Within PBEsol, Ba₃Sr₃As₂PBr₃ (Cm) (remark: doubtful) is found to have a direction-averaged optical dielectric constant of 6.102 and a mean long-wavelength refractive index of 2.470.
K₂InBiI₆ (R3) was studied in PBEsol (remark: doubtful), where its direction-averaged optical dielectric constant equals 6.626 and its mean long-wavelength refractive index equals 2.574.
HfZrO6 (Pm) was studied in AK13, where its direction-averaged optical dielectric constant equals 3.686, its strong-absorption onset (α = 10 μm⁻¹) equals 5.843 eV, its R at 589 nm equals 11.50 %, its refractive index n (λ = 589 nm) equals 2.026, its imaginary part of the refractive index at 589 nm equals 0.000 and its refractive index n (λ = 193 nm) equals 2.797.
ordered Cd₀.₄Zn₀.₆Te (I4̄m2) was studied in PBEsol (remark: doubtful), where its direction-averaged optical dielectric constant equals 9.114 and its mean long-wavelength refractive index equals 3.019.
Sb₂GeO₅ (Cmc2₁) was studied in r2SCAN, where its direction-averaged optical dielectric constant equals 4.561 and its mean long-wavelength refractive index equals 2.136.
Within PBEsol, NaAlTe₂ (R3̄m) (remark: doubtful) is found to have a direction-averaged optical dielectric constant of 8.982 and a mean long-wavelength refractive index of 2.997.
Within r²SCAN+D3(BJ), KY₂F₇ (Cmmm) is found to have a direction-averaged optical dielectric constant of 2.072 and a mean long-wavelength refractive index of 1.439.
Rb₂YGaBr₆ (R3̄) (at the lattice parameters of Rb₂ScGaBr₆) was studied in r2SCAN, where its direction-averaged optical dielectric constant equals 3.495, its mean long-wavelength refractive index equals 1.869 and its optical birefringence (extraordinary minus ordinary) equals -0.035.